MgGe$_{2}$O$_{3}$ (space group No. 99) | LDA | volume of the conventional unit cell 167.6 Å³ | number of formula units Z 2
CoZnTe$_{2}$ (space group No. 166) | GGA-PBE | volume of the conventional unit cell (hexagonal axes, Z = 3) 261.9 Å³ | volume per atom 21.83 Å³